Computed values

* Ba2Cu3AgSb4 (P-4m2): r2SCAN+rVV10 single-crystal elastic constant C11 95.4 GPa, single-crystal elastic constant C12 50.0 GPa, single-crystal elastic constant C13 50.1 GPa, single-crystal elastic constant C33 97.8 GPa, single-crystal elastic constant C44 37.1 GPa, single-crystal elastic constant C66 30.7 GPa
* LaOSnSr2 (No. 123): r2SCAN+rVV10 single-crystal elastic constant C11 108 GPa, single-crystal elastic constant C12 29.5 GPa, single-crystal elastic constant C13 34.8 GPa, single-crystal elastic constant C33 123 GPa, single-crystal elastic constant C44 39.7 GPa, single-crystal elastic constant C66 38.5 GPa
* Ag2MgS4Ti (No. 82): r2SCAN single-crystal elastic constant C11 73.9 GPa, single-crystal elastic constant C12 54.0 GPa, single-crystal elastic constant C13 54.0 GPa, single-crystal elastic constant C33 69.6 GPa, single-crystal elastic constant C44 15.5 GPa, single-crystal elastic constant C66 17.1 GPa
* O7PtRb4Si2 (No. 2): r2SCAN single-crystal elastic constant C45 -0.3 GPa, single-crystal elastic constant C46 1.6 GPa, single-crystal elastic constant C56 0.4 GPa
* BiFO6Ta2 (No. 74): r2SCAN single-crystal elastic constant C44 107 GPa, single-crystal elastic constant C55 82.1 GPa, single-crystal elastic constant C66 73.4 GPa
* Mg3ScY4 (No. 123): r2SCAN single-crystal elastic constant C11 60.7 GPa, single-crystal elastic constant C12 26.6 GPa, single-crystal elastic constant C13 39.0 GPa, single-crystal elastic constant C33 55.6 GPa, single-crystal elastic constant C44 43.9 GPa, single-crystal elastic constant C66 35.0 GPa
* Au2GeLa2Sn (No. 156): r2SCAN single-crystal elastic constant C11 155 GPa, single-crystal elastic constant C12 72.9 GPa, single-crystal elastic constant C13 56.6 GPa, single-crystal elastic constant C33 75.8 GPa, single-crystal elastic constant C44 42.6 GPa, single-crystal elastic constant C14 1.5 GPa
* wülfingite (zinc dihydroxide): r2SCAN single-crystal elastic constant C11 58.7 GPa, single-crystal elastic constant C12 31.8 GPa, single-crystal elastic constant C13 34.6 GPa, single-crystal elastic constant C22 73.5 GPa, single-crystal elastic constant C23 41.2 GPa, single-crystal elastic constant C33 66.4 GPa
* ScCo4Sn4Ge2 (I-42m): r2SCAN single-crystal elastic constant C11 218 GPa, single-crystal elastic constant C12 63.9 GPa, single-crystal elastic constant C13 80.7 GPa, single-crystal elastic constant C33 248 GPa, single-crystal elastic constant C44 68.4 GPa, single-crystal elastic constant C66 31.3 GPa
* Al3Mn4V2 (No. 164): r2SCAN single-crystal elastic constant C11 232 GPa, single-crystal elastic constant C12 59.9 GPa, single-crystal elastic constant C13 21.2 GPa, single-crystal elastic constant C33 261 GPa, single-crystal elastic constant C44 57.1 GPa, single-crystal elastic constant C14 43.8 GPa
* Cl2Cu3H6MgO6 (No. 164): r2SCAN+rVV10 single-crystal elastic constant C11 116 GPa, single-crystal elastic constant C12 39.5 GPa, single-crystal elastic constant C13 25.8 GPa, single-crystal elastic constant C33 68.8 GPa, single-crystal elastic constant C44 21.4 GPa, single-crystal elastic constant C14 -0.7 GPa
* Co2YZn10 (No. 69): r2SCAN single-crystal elastic constant C11 194 GPa, single-crystal elastic constant C12 67.8 GPa, single-crystal elastic constant C13 64.9 GPa, single-crystal elastic constant C22 166 GPa, single-crystal elastic constant C23 83.1 GPa, single-crystal elastic constant C33 160 GPa
* Pd3Si (No. 12): r2SCAN single-crystal elastic constant C11 263 GPa, single-crystal elastic constant C12 148 GPa, single-crystal elastic constant C13 155 GPa, single-crystal elastic constant C22 221 GPa, single-crystal elastic constant C23 107 GPa, single-crystal elastic constant C33 207 GPa
* C2LaMn (No. 38): r2SCAN single-crystal elastic constant C11 186 GPa, single-crystal elastic constant C12 48.1 GPa, single-crystal elastic constant C13 69.6 GPa, single-crystal elastic constant C22 288 GPa, single-crystal elastic constant C23 97.2 GPa, single-crystal elastic constant C33 253 GPa
* Cl4InTlZn (No. 11): r2SCAN+rVV10 single-crystal elastic constant C44 5.4 GPa, single-crystal elastic constant C55 7.1 GPa, single-crystal elastic constant C66 1.6 GPa, single-crystal elastic constant C15 -4.4 GPa, single-crystal elastic constant C25 0.6 GPa, single-crystal elastic constant C35 3.4 GPa
* Al2COY6 (No. 225): r2SCAN single-crystal elastic constant C11 179 GPa, single-crystal elastic constant C12 40.1 GPa, single-crystal elastic constant C44 63.5 GPa